DFT results

Crystal; Space group; Theory; Result
Ce3Pd3Bi4; I-43d; DFT-PBE; "crystallographic density Dx 10.26 g/cc; decomposition energy ΔEd (compound minus competing phases) -23 meV per atom; E_coh 4.23 eV/atom"
Ba8Mn13Pt3O40; P2/m; r2SCAN+U; "crystallographic density Dx 6.02 g/cc; decomposition energy ΔEd (compound minus competing phases) 37 meV per atom"
tetragonal LiScTe2; I-42d, No. 122; r2SCAN+rVV10; "crystallographic density Dx 3.83 g/cc; E_coh 3.88 eV/atom"
tetragonal calcium superoxide; I41/amd, No. 141; DFT-r2SCAN; "crystallographic density Dx 2.45 g/cc; decomposition energy ΔEd (compound minus competing phases) 125 meV per atom; E_coh 3.87 eV/atom"